DFT results

DFT-PBEsol run on vacancy-ordered double perovskite Cs2HfI6 finished: unit-cell volume (Z = 4) = 1531 Å³
DFT (r2SCAN) run on NaLiCoS2 in Cm finished: unit cell volume (10 atoms) = 176.3 Å³
rev-vdW-DF2 run on ZrTiMo2S8 in P-6m2 finished: unit-cell volume = 229.4 Å³, number of formula units Z = 1
r²SCAN+rVV10 run on Ba2RhTaSe6 in P-3m1 finished: volume of the unit cell = 258.3 Å³, number of formula units Z = 1
PET-OMat-S (machine-learned potential) run on SrZrWO6 in P312 finished: volume of the conventional unit cell (Z = 1) = 136.6 Å³
DFT (r2SCAN) run on NaLaMgH6 in P3 finished: conventional cell volume = 99.72 Å³, number of formula units Z = 1
DFT-PBE run on Mg2(BH4)3H in R32 finished: volume of the conventional unit cell (hexagonal axes, Z = 3) = 848.9 Å³
PET-MAD-S 1.6 (machine-learned potential) run on Ge3Si in P3m1 finished: cell volume = 88.52 Å³, number of formula units Z = 1